First-principles data

Formula	Symmetry	Case	Method	Remark	Result
Bi3SeS3	P21/m	-	r²SCAN+rVV10	-	cell volume per atom 28.1 Å^3/atom
Li2Ta4O11	R-3c	-	DFT-r2SCAN	-	energy spacing of the two uppermost valence bands 0.00 eV
glassy BaO-Bi2O3-SiO2 (28.7 mol% BaO and 27.9 mol% Bi2O3, balance SiO2)	-	-	r²SCAN+rVV10	a learned potential made the glass; this method failed its lab check; its conductivities tend to be low	Allen–Feldman thermal conductivity κAF at T = 600 K 0.501 W/mK
Ag2Al5	R-3m	-	DFT-r2SCAN	-	absorption cross section per unit volume of a small sphere in water from 400 to 700 nm 6.4 μm²/μm³; absorption cross section per unit volume of a small sphere in water from 700 to 1350 nm 1.6 μm²/μm³
HZO	Pc	Sr-Y pair (Sr_Hf–Y_Hf), an ordered alloy	DFT-r2SCAN	-	binding energy for Sr_Hf[0] + Y_Hf[1-] ⇌ (Sr_Hf–Y_Hf)[1-] (energy released on pairing) 0.18 eV; binding energy for Sr_Hf[2-] + Y_Hf[1-] ⇌ (Sr_Hf–Y_Hf)[3-] (energy released on pairing) -0.37 eV
Ni21Ga2B6	Fm-3m	-	DFT-r2SCAN	-	cell volume per atom 9.6 Å^3/atom
SrCaHgP2	Cmc21	-	r²SCAN+rVV10	-	absolute value of eQV_zz/h at the calcium nucleus 1.16 MHz; highest-frequency Ca NQR line 0.247 MHz
Ni6ZnIn	P-6m2	-	PET-OMat-S (machine-learned potential)	-	C44 51.16 GPa; VRH Poisson's ratio 0.343; longitudinal wave speed cL in a polycrystal 5.150 km/s; polycrystalline transverse sound velocity 2.521 km/s; elastic Debye temperature θD 365.9 K